Calculated properties

ordered Mg0.25Zn0.75S (I4/mmm) was studied in DFT-r2SCAN, where its cell volume V equals 265.3 Å³ and its number of atoms in the cell equals 16.

Ba2CuO3 (Immm) was studied in DFT-r2SCAN, where its cell volume V equals 204.2 Å³ and its number of formula units Z equals 2.

Within DFT-r2SCAN, tetragonal barium peroxide (I4/mmm) is found to have a cell volume V (Z = 2) of 99.54 Å³ and a volume per atom of 16.59 Å³.

Within DFT-PBEsol, cubic double perovskite Sr2GaSbO6 is found to have a cell volume V (40 atoms) of 489.9 Å³ and a volume per atom of 12.25 Å³.